Crystal	Space group	Theory	Result
GaAs grown in a hydrogen ambient (10^−1 bar, 900 °C, anion share 0.6) with Be at a doping level of 10^20 cm⁻³ and given a post-growth anneal at 400 °C	-	VASP (PBEsol)	log10 hole carrier concentration (cm-3) 20.00; acceptor ionization energy 0.0202 eV; chemical-potential supersaturation -0.536 eV
La₂GeCl₂	P3̄m1	r2SCAN+rVV10	net spin moment 0.0 μ_B/atom